DFT results

## Gd2ZrO5 (Cmcm)
r²SCAN results
gravimetric heat capacity (T = 300 K): 0.334 J/g·K

## Ba$_{3}$MnNb$_{2}$O$_{9}$ (barium manganese niobate) (P$\bar{3}$m1)
r²SCAN+U results
gravimetric heat capacity (T = 300 K): 0.395 J/g·K

## W2Se3S (P-6m2)
r²SCAN+rVV10 results
gravimetric heat capacity (T = 300 K): 0.214 J/g·K